Simulation summary

formula, symmetry, theory, result
K2YBiTe4, P2/m, r2SCAN+rVV10, unit-cell volume (Z = 1) 285.8 Å³; volume per atom 35.72 Å³
YSe2, Immm, r2SCAN+rVV10, unit-cell volume 304.2 Å³; number of atoms in the cell 12